Simulation summary

When Zr7Zn (space group Fm-3m) is calculated with DFT (r2SCAN), the R at λ = 450 nm is 52 %, the R at λ = 550 nm is 51 %, the R at λ = 633 nm is 65 % and the R at λ = 650 nm is 68 %.

We ran DFT (r2SCAN) on BaAu2Ga5 (space group C2/m) and found that its number of 4p electrons per gallium atom in filled states is 2.2 and its gallium 4p band centre (filled states only, Fermi level at zero) is -3.71 eV.

We ran DFT (r2SCAN) on YFe4B4 (space group P42/n) and found that its Bader volume averaged over Y sites is 14.0 Å^3, its Bader volume averaged over Fe sites is 10.5 Å^3 and its Bader volume averaged over B sites is 9.7 Å^3.

When TaVCo (space group Imma) is calculated with DFT (r2SCAN), the volume per atom is 13.7 Å³ per atom.